{"compound": "Zr₂PtSi₂", "space_group": "#12", "system": "Zr-site Ti, sublattice concentration 1/14", "method": "r²SCAN", "a [Å]": 6.583, "lattice constant b [Å]": 8.231, "length of lattice vector c [Å]": 3.792, "mean dopant-site bond length (CN = 15) [Å]": 3.065, "relative variation of the volume per atom [%]": -0.743}
{"compound": "CoFeO(PO₄)", "space_group": "#62", "method": "r²SCAN+U", "single-crystal elastic constant C11 [GPa]": 202, "single-crystal elastic constant C12 [GPa]": 102, "single-crystal elastic constant C13 [GPa]": 135, "single-crystal elastic constant C22 [GPa]": 299, "single-crystal elastic constant C23 [GPa]": 112, "single-crystal elastic constant C33 [GPa]": 179}
{"compound": "tetragonal K₂TeBr₆", "method": "r²SCAN+rVV10", "main component V_zz of the EFG tensor at K [×10²¹ V/m²]": 1.23, "η of the EFG at K": 0.51, "magnitude of the K quadrupole coupling constant [MHz]": 1.80, "highest NQR transition frequency for K [MHz]": 0.937, "main component V_zz of the EFG tensor at Te [×10²¹ V/m²]": 2.21, "η of the EFG at Te": 0.00}
{"compound": "HfZrIr₂As₂", "space_group": "#6", "method": "r²SCAN", "m_e* [mₑ]": 0.08}
{"compound": "BaAs₂P", "space_group": "#12", "method": "r²SCAN + spin-orbit coupling", "SOC-induced valence-band spin splitting [meV]": 0.00, "α (VB spin splitting) [eV Å]": 0.00, "energy separation of the spin-split conduction bands [meV]": 0.00, "spin-splitting coefficient α_CB [eV Å]": 0.00}
{"compound": "YbTe", "space_group": "Fm-3m", "method": "RPBE", "ΔE_f [eV/atom]": -1.49}
{"compound": "YPS", "space_group": "#62", "method": "r²SCAN + spin-orbit coupling", "remark": "The undoped crystal's own electrons and holes change the coefficient by 10 μV/K or more up to 10¹⁹ per cm³ at 600 K and up to 10²⁰ at 900 K, and the second set's often at heavier doping and lower temperature too. Those values, of which some even have their sign reversed, hang on the gap, and on giving electrons and holes the same relaxation time. r2SCAN usually makes a gap too narrow. HSE06 gives these bands a gap of 0.89 eV", "thermopower S (undoped, c direction, 300 K) [uV/K]": 1003, "thermopower S (undoped, c direction, 600 K) [uV/K]": 587, "thermopower S (undoped, c direction, 900 K) [uV/K]": 345}
{"compound": "WMn₃Pd₁₂", "space_group": "#123", "method": "r²SCAN", "total DOS at the Fermi energy calculated with SOC [per eV per atom]": 0.53}
{"compound": "Y₈PSe₄S₃", "space_group": "#166", "method": "r²SCAN", "partial DOS of Y 4d states at E_F per eV and Y atom": 0.62, "partial DOS of P 3p states at E_F per eV and P atom": 0.054, "partial DOS of Se 4p states at E_F per eV and Se atom": 0.077, "partial DOS of S 3p states at E_F per eV and S atom": 0.046}
{"compound": "Na₂MnCr₂O₆", "space_group": "#63", "system": "ion: Cu, by: interstitial, directions: 1", "method": "r²SCAN+U (on a learned potential's structures, which DFT didn't relax again where its forces were small, with any size correction from that potential's own relaxations)", "interstitial Cu migration barrier along the lowest-energy path [eV]": 0.465}
{"compound": "Ba₂PrRuO₆", "space_group": "#12", "method": "r²SCAN+rVV10", "m_e* [mₑ]": 0.87}
{"compound": "SrNiGe", "space_group": "#62", "method": "r²SCAN", "width of the photon-energy range with hyperbolic dispersion [eV]": 0.00, "absorptive part ε_2 of the interband dielectric function averaged from 800 to 2500 nm": 33}
{"compound": "Hf₂WB₆", "space_group": "#191", "method": "r²SCAN", "main component V_zz of the EFG tensor at B [×10²¹ V/m²]": -0.38, "η of the EFG at B": 0.14, "magnitude of the B quadrupole coupling constant [MHz]": 0.369, "highest NQR transition frequency for B [MHz]": 0.185}
{"compound": "C₇H₃Br₂N", "space_group": "#12", "method": "r²SCAN+rVV10", "energy above the ground-state hull [meV per atom]": 361, "cohesive energy E_c [eV/atom]": 5.14, "density [g/cm³]": 2.39}
{"compound": "TlPbMnCl₆", "space_group": "#1", "method": "r²SCAN+U+rVV10", "N_v at 300 K [cm^-3]": 4.6e+20, "E(VB) − E(VB−1) in the spin channel of the valence-band maximum [eV]": 0.20, "ΔE to VB top of opposite spin [eV]": 0.21}
{"compound": "Hg₂Cd₂ZnSe₅", "space_group": "#119", "method": "r²SCAN+rVV10", "∂E_g/∂p [meV/GPa]": 31.5, "calculated dE_g/d ln V [eV]": -1.77, "calculated volume deformation potential of the minimum direct band gap [eV]": -1.77, "bulk modulus [GPa]": 56.2}
{"compound": "Mg₄Zn₃Sn", "space_group": "#123", "method": "r²SCAN", "intensity reflection coefficient at 450 nm [%]": 79, "intensity reflection coefficient at 550 nm [%]": 75, "intensity reflection coefficient at 633 nm [%]": 77, "intensity reflection coefficient at 650 nm [%]": 78}
{"compound": "PuWB₃", "space_group": "#11", "method": "r²SCAN", "net magnetic moment μ [μB/atom]": 0.00}
{"compound": "CsCm2Br6", "space_group": "P-31m", "method": "r²SCAN+rVV10 shifted to the HSE06 gap", "refractive index for 589 nm light polarised normal to the c axis": 1.74, "RI at 589 nm (along c)": 1.90}
{"compound": "Mg₂ScTa₃N₆", "space_group": "#12", "method": "r²SCAN", "total DOS at the Fermi energy calculated with SOC [per eV per atom]": 0.31, "cohesive energy including spin-orbit coupling [eV/atom]": 6.31}
{"compound": "HgTl₆", "space_group": "#148", "method": "r²SCAN", "mean atomic volume [Å^3/atom]": 29.5}
{"compound": "Mg₃HgSe₄", "space_group": "#215", "system": "H interstitial, growth conditions most conducive to defect formation", "method": "r²SCAN+rVV10 with HSE06 band edges", "formation energy ΔE_f with the Fermi level at the center of the bandgap [eV]": 1.24}
{"compound": "HfZrO₄", "space_group": "#7", "system": "O-site F complexed with Hf-site Sr, alloy with ordered site occupancy", "method": "HSE06", "remark": "the host may rearrange around F_O–Sr_Hf(+1)", "metastable (+1/0) CTL above the VBM [eV]": 1.31, "metastable (+1/0) CTL below the CBM [eV]": 4.27}
{"compound": "NaRuO2", "space_group": "C2/m", "method": "r²SCAN", "free-carrier plasma frequency [eV]": 0.64, "v_F,rms [×10⁵ m/s]": 1.64, "ρλ [×10⁻¹⁶ Ω m²]": 219, "lowest free-carrier plasma energy [eV]": 0.17, "Drude plasma energy (maximum over directions) [eV]": 0.89, "figure of merit ρλ along the optimal transport axis [×10⁻¹⁶ Ω m²]": 121}